Calculations on MgPbSnSe3 [P3m1] with MACE-MPA-0 (machine-learned potential) yield a unit cell volume of 158.1 Å³, a number of atoms in the cell of 6 and a volume per atom of 26.35 Å³.
With r2SCAN+rVV10, we obtain for wurtzite LiBr a unit cell volume (Z = 2) of 97.96 Å³.
Calculations on ZnCsI₃ [Cmc2₁] with r2SCAN+rVV10 yield a volume of the conventional unit cell (Z = 4) of 839.2 Å³.
With PET-OMAD-S+D3(BJ) (machine-learned potential), we obtain for YSc4InN6 [Pmmm] a cell volume (Z = 1) of 139.6 Å³.
Calculations on 15R-ZnS with DFT (PBEsol) yield a cell volume V (hexagonal axes) of 576.7 Å³ and a number of formula units Z of 15.
With r2SCAN+U, we obtain for Ni₃O₅B [P2/m] a cell volume V of 164.2 Å³, a number of formula units Z of 2 and a volume per atom of 9.120 Å³.
Calculations on SnNa₂MgS₄ [P4̄2m] with SOGGA yield a volume of the unit cell of 204.7 Å³ and a number of formula units Z of 1.
With DFT (r2SCAN), we obtain for Rh₂Ta [Immm] a unit cell volume of 90.46 Å³ and a number of formula units Z of 2.
With DFT (LDA), we obtain for GeSiO₄ [Cmmm] a cell volume V of 101.8 Å³ and a number of formula units Z of 2.
With DFT (PBE), we obtain for anatase HfO2 [I41/amd] a cell volume (Z = 4) of 170.2 Å³.
With DFT (LDA), we obtain for GaCoHfMg [F4̄3m] a cell volume V (Z = 4) of 240.6 Å³.
With vdW-DF2, we obtain for B₄BiAsSb₂ [Amm2] a unit cell volume of 306.1 Å³, a number of formula units Z of 2 and a volume per atom of 19.13 Å³.
With DFT (r2SCAN), we obtain for AlCu₂Mg [Fm3̄m] a cell volume (16 atoms) of 220.6 Å³.
With DFT (LDA), we obtain for Al₄ZnPt [I422] a cell volume V of 186.4 Å³ and a number of atoms in the cell of 12.
Calculations on LaH2Br [R-3m] with HSE06+D3 yield a unit cell volume (hexagonal axes, 24 atoms) of 448.8 Å³.
With DFT (PBEsol), we obtain for In₂AuAgTe₈ [P1̄] a unit cell volume of 333.6 Å³ and a number of formula units Z of 1.
Calculations on ScLuSi [I4/mmm] with MACE-MPA-0 (machine-learned potential) yield a volume of the conventional unit cell (12 atoms) of 262.9 Å³.
Calculations on AlPS4 [P-42c] with r2SCAN+rVV10 yield a unit cell volume of 288.1 Å³ and a number of atoms in the cell of 12.
Calculations on InGa3Sb2As2 [R3m] with HISS yield a cell volume V (hexagonal axes) of 641.7 Å³ and a number of atoms in the cell of 24.
With r2SCAN+D3(BJ), we obtain for Pt₃SnS₂Se₆ [Pm] a cell volume (Z = 1) of 267.0 Å³.
Calculations on NbTa5C6 [P-3m1] with PET-OMAD-S (machine-learned potential) yield a volume of the unit cell (12 atoms) of 131.5 Å³.
Calculations on TaVWRu [P4mm] with DFT (PBEsol) yield a cell volume of 59.54 Å³ and a number of formula units Z of 1.
With hybrid DFT (HSE06), we obtain for TiLa₅Rb₁₈Sb₁₂O₃₆ [C2/m] a cell volume of 3053 Å³ and a number of formula units Z of 2.
With DFT (PBEsol), we obtain for SnGe5SeTe5 [Cm] a conventional cell volume (24 atoms) of 632.1 Å³ and a volume per atom of 26.34 Å³.
With hybrid DFT (HSE06), we obtain for Mo₃Nb₂ [R3̄m] a cell volume (hexagonal axes, Z = 3) of 244.4 Å³.
With hybrid DFT (HSE06), we obtain for Ga₅N₄Sb [I4̄m2] a unit-cell volume of 288.7 Å³, a number of atoms in the cell of 20 and a volume per atom of 14.44 Å³.
Calculations on TiNi₂Li₃O₆ [C2/m] with r2SCAN+U yield a unit cell volume of 211.4 Å³ and a number of atoms in the cell of 24.
Calculations on Li2Ga2Se3S [C2] with SevenNet-l3i5+D3(BJ) (machine-learned potential) yield a conventional cell volume of 349.8 Å³ and a number of atoms in the cell of 16.
Calculations on ThGeO₄ [I4₁/amd] with DFT (LDA) yield a unit cell volume (24 atoms) of 336.3 Å³.
With MACE-MPA-0 (machine-learned potential), we obtain for TaCaO₃ [R3c] a volume of the conventional unit cell (hexagonal axes) of 380.2 Å³ and a number of formula units Z of 6.
With DFT (PBE), we obtain for Ni₂CoFe [Fm3̄m] a conventional cell volume of 180.9 Å³ and a number of atoms in the cell of 16.
With TPSS, we obtain for AlBAs₂ [R3m] a volume of the conventional unit cell (hexagonal axes) of 222.8 Å³ and a number of atoms in the cell of 12.